First-principles data

- β-Zn2V2O7 (C2/m), electrons: r2SCAN + SOC highest power factor over relaxation time (300 K) 21 ×10¹⁰ W/(m K² s), highest power factor over relaxation time (600 K) 35 ×10¹⁰ W/(m K² s), highest power factor over relaxation time (900 K) 39 ×10¹⁰ W/(m K² s)
- Ag2BeSiSe4 (I-4), electrons: r2SCAN + SOC highest power factor over relaxation time (300 K) 1.8 ×10¹⁰ W/(m K² s), highest power factor over relaxation time (600 K) 7.9 ×10¹⁰ W/(m K² s), highest power factor over relaxation time (900 K) 18 ×10¹⁰ W/(m K² s)
- Cu₂CdSnSe₂S₂ (Fmm2), conduction electrons: HSE06 + SOC highest power factor over relaxation time (300 K) 1.3 ×10¹⁰ W/(m K² s), highest power factor over relaxation time (600 K) 3.7 ×10¹⁰ W/(m K² s), highest power factor over relaxation time (900 K) 7.9 ×10¹⁰ W/(m K² s)
- Pt₂Sc₂O₇ (Fd3̄m), p-type conduction: r2SCAN + SOC highest power factor over relaxation time (300 K) 19 ×10¹⁰ W/(m K² s), highest power factor over relaxation time (600 K) 25 ×10¹⁰ W/(m K² s), highest power factor over relaxation time (900 K) 25 ×10¹⁰ W/(m K² s)
- N₂H₉InP₂O₈ (Fdd2), conduction electrons: r2SCAN + SOC highest power factor over relaxation time (300 K) 2.8 ×10¹⁰ W/(m K² s), highest power factor over relaxation time (600 K) 7.8 ×10¹⁰ W/(m K² s), highest power factor over relaxation time (900 K) 14 ×10¹⁰ W/(m K² s)
- Sr₃AlSb₃ (Cmce), conduction electrons: HSE06 + SOC highest power factor over relaxation time (600 K) 14 ×10¹⁰ W/(m K² s), highest power factor over relaxation time (900 K) 22 ×10¹⁰ W/(m K² s)
- Sr₂PO₃N (Pnma), conduction electrons: HSE06 + SOC highest power factor over relaxation time (300 K) 2.8 ×10¹⁰ W/(m K² s), highest power factor over relaxation time (600 K) 7.8 ×10¹⁰ W/(m K² s)
- ordered AgSn₀.₅Si₀.₅S₂ (Pmn2₁), conduction electrons: HSE06 + SOC highest power factor over relaxation time (300 K) 10 ×10¹⁰ W/(m K² s), highest power factor over relaxation time (600 K) 24 ×10¹⁰ W/(m K² s), highest power factor over relaxation time (900 K) 36 ×10¹⁰ W/(m K² s)
- Ag₂MgGeS₄ (I4̄), p-type conduction: r2SCAN + SOC highest power factor over relaxation time (300 K) 28 ×10¹⁰ W/(m K² s), highest power factor over relaxation time (600 K) 37 ×10¹⁰ W/(m K² s), highest power factor over relaxation time (900 K) 40 ×10¹⁰ W/(m K² s)
- rock salt HoN, conduction electrons: r2SCAN + SOC (remark: The undoped crystal's own electrons and holes change the coefficient by 10 μV/K or more up to 10¹⁸ per cm³ at 600 K and up to 10¹⁹ at 900 K, and the second set's often at heavier doping and lower temperature too. Those values hang on the gap, and on giving electrons and holes the same relaxation time. r2SCAN usually makes a gap too narrow. In the DFT code and without spin-orbit coupling, HSE06 gives these bands a gap of 0.89 eV) highest power factor over relaxation time (300 K) 8.8 ×10¹⁰ W/(m K² s), highest power factor over relaxation time (600 K) 24 ×10¹⁰ W/(m K² s), highest power factor over relaxation time (900 K) 42 ×10¹⁰ W/(m K² s)
- ordered ZnSe₀.₅S₀.₅ (P4̄m2), p-type conduction: HSE06 + SOC highest power factor over relaxation time (with a coefficient of at least 100 microvolt per K, 300 K) 8.1 ×10¹⁰ W/(m K² s)
- ThO₂ (Fm3̄m), p-type conduction: HSE06 + SOC highest power factor over relaxation time (300 K) 61 ×10¹⁰ W/(m K² s), highest power factor over relaxation time (600 K) 120 ×10¹⁰ W/(m K² s), highest power factor over relaxation time (900 K) 130 ×10¹⁰ W/(m K² s)
- CdC₆O₄Cl₂·3H₂O (C2/c), conduction electrons: HSE06 + SOC highest power factor over relaxation time (300 K) 5.6 ×10¹⁰ W/(m K² s), highest power factor over relaxation time (900 K) 4.3 ×10¹⁰ W/(m K² s)
- layered double perovskite Cs₄CdSb₂Cl₁₂, p-type conduction: HSE06 + SOC highest power factor over relaxation time (300 K) 15 ×10¹⁰ W/(m K² s), highest power factor over relaxation time (600 K) 20 ×10¹⁰ W/(m K² s), highest power factor over relaxation time (900 K) 23 ×10¹⁰ W/(m K² s)
- Cu₂HgGeTe₃S (Cm), p-type conduction: r2SCAN + SOC (remark: The undoped crystal's own electrons and holes change the coefficient by 10 μV/K or more up to 10²⁰ per cm³ at 300 K, up to 10²⁰ at 600 K and up to 10²⁰ at 900 K, and the second set's often at heavier doping and lower temperature too. Those values, of which some even have their sign reversed, hang on the overlap, and on giving electrons and holes the same relaxation time. r2SCAN can close a real gap. HSE06 gives these bands a gap of 0.27 eV) highest power factor over relaxation time (300 K) 7.0 ×10¹⁰ W/(m K² s), highest power factor over relaxation time (600 K) 25 ×10¹⁰ W/(m K² s), highest power factor over relaxation time (900 K) 45 ×10¹⁰ W/(m K² s)
- CrP₂ (C2/m), p-type conduction: HSE06 + SOC highest power factor over relaxation time (300 K) 2.0 ×10¹⁰ W/(m K² s), highest power factor over relaxation time (600 K) 5.6 ×10¹⁰ W/(m K² s), highest power factor over relaxation time (900 K) 8.6 ×10¹⁰ W/(m K² s)
- LiErS₂ (R3̄m), conduction electrons: HSE06 hybrid DFT highest power factor over relaxation time (300 K) 11 ×10¹⁰ W/(m K² s), highest power factor over relaxation time (600 K) 31 ×10¹⁰ W/(m K² s), highest power factor over relaxation time (900 K) 56 ×10¹⁰ W/(m K² s)
- IrBiP (P21/c), holes: r2SCAN + SOC (remark: The undoped crystal's own electrons and holes change the coefficient by 10 μV/K or more up to 10¹⁸ per cm³ at 300 K, up to 10¹⁹ at 600 K and up to 10²⁰ at 900 K, and the second set's often at heavier doping and lower temperature too. Those values, of which some even have their sign reversed, hang on the gap, and on giving electrons and holes the same relaxation time. r2SCAN usually makes a gap too narrow. HSE06 gives these bands a gap of 0.44 eV) highest power factor over relaxation time (300 K) 15 ×10¹⁰ W/(m K² s), highest power factor over relaxation time (600 K) 35 ×10¹⁰ W/(m K² s), highest power factor over relaxation time (900 K) 53 ×10¹⁰ W/(m K² s)
- Cu₂CdGeSe₂S₂ (Fmm2), conduction electrons: HSE06 + SOC highest power factor over relaxation time (300 K) 1.8 ×10¹⁰ W/(m K² s), highest power factor over relaxation time (600 K) 7.3 ×10¹⁰ W/(m K² s), highest power factor over relaxation time (900 K) 16 ×10¹⁰ W/(m K² s)
- BaCu2SnS4 (C2), electrons: HSE06 + SOC highest power factor over relaxation time (300 K) 2.5 ×10¹⁰ W/(m K² s), highest power factor over relaxation time (600 K) 6.2 ×10¹⁰ W/(m K² s), highest power factor over relaxation time (900 K) 10 ×10¹⁰ W/(m K² s)
- cubic La₂O₃, p-type conduction: r2SCAN + SOC highest power factor over relaxation time (300 K) 3.7 ×10¹⁰ W/(m K² s), highest power factor over relaxation time (600 K) 5.2 ×10¹⁰ W/(m K² s)
- Ba₃Lu₄O₉ (R32), conduction electrons: HSE06 + SOC highest power factor over relaxation time (300 K) 10 ×10¹⁰ W/(m K² s), highest power factor over relaxation time (600 K) 16 ×10¹⁰ W/(m K² s), highest power factor over relaxation time (900 K) 18 ×10¹⁰ W/(m K² s)
- Mg₆GeO₈ (Fm3̄m), p-type conduction: HSE06 + SOC highest power factor over relaxation time (300 K) 31 ×10¹⁰ W/(m K² s), highest power factor over relaxation time (600 K) 54 ×10¹⁰ W/(m K² s), highest power factor over relaxation time (900 K) 64 ×10¹⁰ W/(m K² s)
- Ti₂Pt₂InBi (I4̄2d), p-type conduction: r2SCAN + SOC (remark: The undoped crystal's own electrons and holes change the coefficient by 10 μV/K or more up to 10¹⁸ per cm³ at 600 K and up to 10¹⁹ at 900 K, and the second set's often at heavier doping and lower temperature too. Those values hang on the gap, and on giving electrons and holes the same relaxation time) highest power factor over relaxation time (300 K) 11 ×10¹⁰ W/(m K² s), highest power factor over relaxation time (600 K) 24 ×10¹⁰ W/(m K² s), highest power factor over relaxation time (900 K) 30 ×10¹⁰ W/(m K² s)
- MgGeN2 (I-42d), electrons: HSE06 + SOC highest power factor over relaxation time (300 K) 2.1 ×10¹⁰ W/(m K² s), highest power factor over relaxation time (600 K) 5.7 ×10¹⁰ W/(m K² s), highest power factor over relaxation time (900 K) 10 ×10¹⁰ W/(m K² s)
- BaGeOF₄ (Pbcm), p-type conduction: HSE06 + SOC highest power factor over relaxation time (300 K) 23 ×10¹⁰ W/(m K² s), highest power factor over relaxation time (600 K) 31 ×10¹⁰ W/(m K² s), highest power factor over relaxation time (900 K) 36 ×10¹⁰ W/(m K² s)
- inverse spinel MgIn₂O₄ (Imma), p-type conduction: r2SCAN + SOC highest power factor over relaxation time (300 K) 29 ×10¹⁰ W/(m K² s), highest power factor over relaxation time (600 K) 41 ×10¹⁰ W/(m K² s), highest power factor over relaxation time (900 K) 45 ×10¹⁰ W/(m K² s)
- K2BaCr2O8 (R-3m), holes: r2SCAN + SOC highest power factor over relaxation time (300 K) 7.9 ×10¹⁰ W/(m K² s), highest power factor over relaxation time (600 K) 16 ×10¹⁰ W/(m K² s), highest power factor over relaxation time (900 K) 18 ×10¹⁰ W/(m K² s)
- CsAuF₄ (Immm), conduction electrons: HSE06 + SOC highest power factor over relaxation time (300 K) 15 ×10¹⁰ W/(m K² s), highest power factor over relaxation time (600 K) 15 ×10¹⁰ W/(m K² s), highest power factor over relaxation time (900 K) 13 ×10¹⁰ W/(m K² s)
- AlPO4 (P21), electrons: r2SCAN + SOC highest power factor over relaxation time (600 K) 8.7 ×10¹⁰ W/(m K² s), highest power factor over relaxation time (900 K) 16 ×10¹⁰ W/(m K² s)
- AgIn₅Se₄S₄ (P4̄2m), conduction electrons: r2SCAN + SOC (remark: The undoped crystal's own electrons and holes change the coefficient by 10 μV/K or more up to 10¹⁸ per cm³ at 900 K, and the second set's often at heavier doping and lower temperature too. Those values hang on the gap, and on giving electrons and holes the same relaxation time. r2SCAN usually makes a gap too narrow. HSE06 gives these bands a gap of 1.21 eV) highest power factor over relaxation time (300 K) 1.6 ×10¹⁰ W/(m K² s), highest power factor over relaxation time (600 K) 4.3 ×10¹⁰ W/(m K² s), highest power factor over relaxation time (900 K) 7.8 ×10¹⁰ W/(m K² s)
- NaNb₃O₈ (Ibam), p-type conduction: HSE06 + SOC highest power factor over relaxation time (300 K) 21 ×10¹⁰ W/(m K² s), highest power factor over relaxation time (600 K) 36 ×10¹⁰ W/(m K² s), highest power factor over relaxation time (900 K) 46 ×10¹⁰ W/(m K² s)